[r2SCAN meta-GGA] MgSn2O3 (Pnma), at 300 K: frequency below which phonons contribute 50% of κL in 100 nm grains = 67 cm⁻¹, frequency below which phonons contribute 90% of κL in 100 nm grains = 140 cm⁻¹
[HSE06 + spin-orbit coupling] Ba8As5F (I-4), electrons as charge carriers: thermopower S with 1e+18 carriers/cm³ at 900 K = -573 μV K⁻¹, thermopower S with 1e+19 carriers/cm³ at 900 K = -377 μV K⁻¹, thermopower S with 1e+20 carriers/cm³ at 900 K = -196 μV K⁻¹, thermopower S with 1e+21 carriers/cm³ at 900 K = -75 μV K⁻¹
[HSE06 hybrid DFT] ZnSe, pair made of an indium substitutional on zinc and a nitrogen substitutional on selenium: association energy (Fermi level at the valence band maximum, isolated defects minus complex) = 0.67 eV, association energy (Fermi level in the middle of the gap, isolated defects minus complex) = 0.67 eV, association energy (Fermi level at the conduction band minimum, isolated defects minus complex) = 0.67 eV, association energy (neutral pair from neutral constituents, isolated defects minus complex) = 3.09 eV
[r2SCAN+rVV10] Cu2InGaTe4 (I-4), at 300 K: median heat-carrier MFP = 160 nm, median vg of heat-carrying phonons = 1.9 km s⁻¹, median heat-carrier lifetime = 77 ps
[r2SCAN+U+rVV10] Rb2VI5Br (Fmm2): number of 4p electrons per rubidium atom in filled states = 6.0, band center ε_4p − EF of occupied Rb states = -10.24 eV, number of 3d electrons per vanadium atom in filled states = 3.6, band center ε_3d − EF of occupied V states = -1.92 eV, number of 5p electrons per iodine atom in filled states = 5.4, band center ε_5p − EF of occupied I states = -1.63 eV
[r2SCAN+rVV10] TlCoFe2Br8 (P1), 57Fe Mössbauer parameters: average isomer shift relative to α-Fe = 0.56 mm/s
[DFT (PBEsol)] LaLiO2 (R-3m): lowest zone-center optical phonon frequency (negative if imaginary) = 162.3 cm⁻¹, relative permittivity εr (electronic contribution, averaged over directions) = 3.604, n_avg (long-wavelength limit, mean over directions) = 1.899, birefringence (ne − no) = -0.280
[AM05] Ta2Sn (I4/mmm): V/N = 18.6 Å3/atom
[SG4] CsRb2LiF4 (Imm2): orientationally averaged effective hole mass (harmonic average) = 4.319 m_0
[r2SCAN+rVV10] C3H5N3O8 (Cmc2_1): ΔE(VB1–VB2) = 0.00 eV
[r2SCAN+rVV10] orthorhombic BiSbSe3 (Pnma): absolute value of the nuclear quadrupole coupling constant of antimony = 251 MHz, highest zero-field quadrupole resonance frequency of the Sb nuclei = 75.2 MHz
[r2SCAN meta-GGA] YSc5Se6 (C2/m): Y 4d partial density of states at the Fermi level per eV per Y atom = 0.74, Sc 3d partial density of states at the Fermi level per eV per Sc atom = 1.06, Se 4p partial density of states at the Fermi level per eV per Se atom = 0.068
[r2SCAN+U] Pu(TeO3)2 (P2_1/c): calculated minimum direct band gap = 1.70 eV, calculated band gap with SOC = 1.78 eV
[r2SCAN meta-GGA] CaV2O6 (C2/m): stiffness matrix element C11 = 38.4 GPa, stiffness matrix element C12 = 8.1 GPa, stiffness matrix element C13 = 21.2 GPa, stiffness matrix element C22 = 186 GPa, stiffness matrix element C23 = 40.1 GPa, stiffness matrix element C33 = 69.7 GPa
[r2SCAN meta-GGA] MgCo6As2P2 (Amm2): shortest Co–P bond length = 2.19 angstrom, shortest Co–As bond length = 2.27 angstrom, shortest Mg–P bond length = 2.65 angstrom
[r2SCAN meta-GGA] YPd3Ga2 (P6_3/mmc): V/N = 17.1 Å3/atom